Simulation summary

Boltzmann equation in PET-MAD, on a structure that the potential relaxed and DFT didn't, with La's mass set to 209 predicts that La2SO6 (No. 15) (temperature: 300, mass of: La, mass: 209.0) has a MLIP-BTE ⟨κl⟩ at 300 K with one element assigned a different mass of 2.90 W/(m K), a κL along the highest-κL direction with one element's mass modified (BTE, MLIP, 300 K) of 3.50 W/(m K), a lowest directional κL at 300 K from the phonon Boltzmann transport equation using a machine-learning interatomic potential, with one element's mass modified of 1.81 W/(m K), a κL,max/κL,min at 300 K with the mass of one element altered (MLIP, BTE) of 1.93, a directionally averaged lattice thermal conductivity of the isotopically pure crystal at 300 K from the Boltzmann transport equation using a machine-learned interatomic potential, with a modified mass for one element of 2.92 W/(m K) and a mean frequency-normalised phonon broadening at 300 K from Boltzmann transport using an ML force field with one element's atomic mass artificially changed of 2.50 %.

Boltzmann equation in PET-MAD, on a structure that the potential relaxed and DFT didn't, with Na's mass set to 6.9 predicts that the sodium tantalum niobium oxide Na2TaNbO4 (No. 187) (temperature: 300, mass of: Na, mass: 6.9) has a MLIP-BTE ⟨κl⟩ at 300 K with one element assigned a different mass of 33.01 W/(m K), a κL along the highest-κL direction with one element's mass modified (BTE, MLIP, 300 K) of 47.13 W/(m K), a lowest directional κL at 300 K from the phonon Boltzmann transport equation using a machine-learning interatomic potential, with one element's mass modified of 4.75 W/(m K), a κL,max/κL,min at 300 K with the mass of one element altered (MLIP, BTE) of 9.92, a directionally averaged lattice thermal conductivity of the isotopically pure crystal at 300 K from the Boltzmann transport equation using a machine-learned interatomic potential, with a modified mass for one element of 33.03 W/(m K) and a mean frequency-normalised phonon broadening at 300 K from Boltzmann transport using an ML force field with one element's atomic mass artificially changed of 0.70 %.

Boltzmann equation in PET-MAD, on a structure that the potential relaxed and DFT didn't, with Pt's mass set to 72.6 gives Sr3PtGe2Te3O18 (No. 149) (temperature: 300, mass of: Pt, mass: 72.6) a MLIP-BTE ⟨κl⟩ at 300 K with one element assigned a different mass of 7.06 W/(m K), a κL along the highest-κL direction with one element's mass modified (BTE, MLIP, 300 K) of 8.62 W/(m K), a lowest directional κL at 300 K from the phonon Boltzmann transport equation using a machine-learning interatomic potential, with one element's mass modified of 3.93 W/(m K), a κL,max/κL,min at 300 K with the mass of one element altered (MLIP, BTE) of 2.19, a directionally averaged lattice thermal conductivity of the isotopically pure crystal at 300 K from the Boltzmann transport equation using a machine-learned interatomic potential, with a modified mass for one element of 7.16 W/(m K) and a mean frequency-normalised phonon broadening at 300 K from Boltzmann transport using an ML force field with one element's atomic mass artificially changed of 1.05 %.